Calculations on orthorhombic MgGaVO4 (No. 74) with r2SCAN+U yield an E(VB) − E(VB−1) in the spin channel of the valence-band maximum of 0.00 eV.